DFT results

tetragonal Ti8Al [I4/mmm] was studied in r2SCAN, where its volume of the conventional unit cell (18 atoms) equals 308.0 Å³. Within PBEsol, tetragonal Ba2Ca6Zn3Ag [I4mm] is found to have a volume of the unit cell (Z = 2) of 755.1 Å³. tetragonal PtNiSi [P4/nmm] was studied in r²SCAN+rVV10, where its unit cell volume (6 atoms) equals 75.18 Å³. BaCaZr2O6 [P4/mmm] was studied in MACE-MPA-0 (machine-learned potential), where its cell volume V equals 149.0 Å³ and its number of atoms in the cell equals 10. Within PET-OMAD-S (machine-learned potential), cubic Ga3Li [Pm-3m] is found to have a volume of the unit cell of 63.46 Å³ and a number of formula units Z of 1. hexagonal scandium monoselenide [P-6m2] was studied in r2SCAN, where its conventional cell volume equals 41.44 Å³ and its number of atoms in the cell equals 2. rhombohedral PbNi2InO6 [R3] was studied in r2SCAN, where its conventional cell volume (hexagonal axes) equals 332.4 Å³ and its number of atoms in the cell equals 30. Within HSEsol, triclinic Tl2SiSe3 [P-1] is found to have a cell volume (12 atoms) of 340.7 Å³ and a volume per atom of 28.39 Å³.